Simulation summary

MACE-MPA-0 (machine-learned potential) run on ordered Mo₀.₇₅W₀.₂₅O₃ (P4) (remark: doubtful: the cell and its end members may not have kept one structure) finished: mixing energy relative to WO₃ and MoO₃ in the P4/ncc structure = 5.275 meV/atom